| compound | symmetry | method | calculated density [g/cc] | mean NN distance [Å] | lattice constant a [Å] | average Li-site bond length (8 nearest neighbors) [Å] |
|---|---|---|---|---|---|---|
| LiRhTe₂ (lithium rhodium telluride) | P3̄m1 | r²SCAN | 6.921 | 2.753 | 4.085 | 2.948 |